First-principles data

## ScGe2 in Cmcm, (130) surface
r²SCAN results
work function: 4.18 eV

## HRhS₂ in Pmn2₁, freestanding sheet, 1L
TM results
remark: doubtful: it includes the strain energy of another functional's geometry
energy of formation: -0.35 eV/atom

## Mo3C2H in P63/mmc
PBEsol results
density: 8.97 g/cm³
energy above competing phases: 22 meV/atom
states at Fermi level: 0.43 per eV per atom

## LaScIn₆ in P4/mmm
r²SCAN results
volume: 24.9 Å³/atom